Calculated properties

trigonal Ca2La7 [P-31m] by r2SCAN → shear modulus of elasticity 13.6 GPa, tensile modulus 33.8 GPa, Poisson's ratio (μ) 0.24, ρ 4.86 g/cm^3, bulk modulus −V(∂P/∂V) 21.7 GPa, AU 1.7
orthorhombic LiSr2ScSi2 [Ibam] by r2SCAN → E_above_hull 0.0 meV per atom, E_coh 3.66 eV per atom, ρ 3.00 g/cm^3